r2SCAN gives monoclinic La3Cu2Si4 (No. 12) a plasma frequency of 2.72 eV, a rms Fermi velocity of 3.46 ×10⁵ m/s, a resistivity times mean free path of 25.7 ×10⁻¹⁶ Ω m², a lowest plasma frequency of 1.70 eV, a highest plasma frequency of 3.16 eV and a resistivity times mean free path along best axis of 20.4 ×10⁻¹⁶ Ω m². r2SCAN gives orthorhombic Ta6Mn5Ru (No. 71) a plasma frequency of 4.21 eV, a rms Fermi velocity of 6.41 ×10⁵ m/s, a resistivity times mean free path of 18.2 ×10⁻¹⁶ Ω m², a lowest plasma frequency of 4.01 eV, a highest plasma frequency of 4.31 eV and a resistivity times mean free path along best axis of 17.2 ×10⁻¹⁶ Ω m². r2SCAN gives Rh3In2Se2 (R-3m) a plasma frequency of 3.00 eV, a rms Fermi velocity of 3.68 ×10⁵ m/s, a resistivity times mean free path of 20.9 ×10⁻¹⁶ Ω m², a lowest plasma frequency of 2.85 eV, a highest plasma frequency of 3.28 eV and a resistivity times mean free path along best axis of 17.4 ×10⁻¹⁶ Ω m². r2SCAN gives VCoIrAl (F-43m) a plasma frequency of 1.66 eV, a rms Fermi velocity of 2.44 ×10⁵ m/s, a resistivity times mean free path of 55.6 ×10⁻¹⁶ Ω m² and a spin polarisation of current of 100 %.